{"compound": "BaPb2O4", "space_group": "C2/m", "method": "r2SCAN", "volume of the conventional unit cell [Å³]": 495.3, "number of atoms in the cell": 28}
{"compound": "Mg2PbZnSe4", "space_group": "I-42m", "method": "mBEEF", "unit-cell volume [Å³]": 453.6, "number of atoms in the cell": 16}
{"compound": "KAg2PS4", "space_group": "I-42m", "method": "HSEsol", "unit cell volume [Å³]": 352.9, "number of atoms in the cell": 16}
{"compound": "fluorite-type CuAl2", "space_group": "Fm-3m", "method": "r2SCAN", "unit cell volume [Å³]": 188.3, "number of atoms in the cell": 12}
{"compound": "Zr2In", "space_group": "P63/mmc", "method": "vdW-DF-cx", "cell volume V (Z = 2) [Å³]": 130.4}
{"compound": "Cu8Ti15GeO40", "space_group": "P1", "method": "HSE06", "conventional cell volume (Z = 1) [Å³]": 672.0}
{"compound": "LaYSbBi", "space_group": "R3m", "method": "MS0", "unit cell volume (hexagonal axes) [Å³]": 393.0, "number of formula units Z": 3}
{"compound": "Na2GdO2(O2)", "space_group": "Pmmm", "method": "r2SCAN", "conventional cell volume [Å³]": 101.1, "number of formula units Z": 1}
{"compound": "HfPdGa2", "space_group": "Pnma", "method": "r2SCAN", "volume of the unit cell (16 atoms) [Å³]": 262.1}
{"compound": "CaSbO2Br", "space_group": "P21/m", "method": "r²SCANh", "unit cell volume [Å³]": 202.1, "number of atoms in the cell": 10}
{"compound": "KHg2Sn2", "space_group": "I4/mmm", "method": "PBE", "unit cell volume (Z = 2) [Å³]": 315.5}
{"compound": "RuCu", "space_group": "Pmma", "method": "r2SCAN", "cell volume V [Å³]": 51.00, "number of formula units Z": 2}
{"compound": "Cs2OsO4", "space_group": "I-42m", "method": "PBEsol0", "unit cell volume (14 atoms) [Å³]": 391.5}
{"compound": "BaSrZrTiO6", "space_group": "F-43m", "method": "PBEsol", "unit cell volume (40 atoms) [Å³]": 529.3}
{"compound": "Hf2S2SeTe", "space_group": "P3m1", "method": "rev-vdW-DF2", "unit-cell volume [Å³]": 146.7, "number of formula units Z": 1, "volume per atom [Å³]": 24.44}
{"compound": "Ba2Pt2Ga2SnPbGe2", "space_group": "C2", "method": "HSE06", "unit cell volume [Å³]": 477.6, "number of atoms in the cell": 20, "volume per atom [Å³]": 23.88}
{"compound": "L12 TiPd3", "method": "PBEsol", "unit cell volume [Å³]": 57.78, "number of formula units Z": 1}
{"compound": "CaPd2SnSi", "space_group": "I4mm", "method": "HISS", "remark": "doubtful: it relaxed to a cell whose proportions differ from the given one's by over 8%", "unit cell volume (10 atoms) [Å³]": 199.6}
{"compound": "MgCd2Hg2Te5", "space_group": "Imm2", "method": "r2SCAN", "cell volume [Å³]": 701.0, "number of atoms in the cell": 20, "volume per atom [Å³]": 35.05}
{"compound": "Zr2RuSi", "space_group": "P63/mmc", "method": "r2SCAN", "unit-cell volume [Å³]": 151.4, "number of atoms in the cell": 8}
{"compound": "H5As3O10", "space_group": "P-1", "method": "r²SCAN+D3(BJ)", "volume of the conventional unit cell (Z = 1) [Å³]": 178.7}
{"compound": "GeSb2Se4", "space_group": "I-4m2", "method": "LAK", "volume of the unit cell (14 atoms) [Å³]": 387.7}
{"compound": "NaHg2GaS4", "space_group": "I-42m", "method": "HSE06", "unit cell volume [Å³]": 393.6, "number of formula units Z": 2, "volume per atom [Å³]": 24.60}
{"compound": "Mg2ScAu", "space_group": "P4mm", "method": "PBEsol", "unit cell volume (Z = 1) [Å³]": 80.56}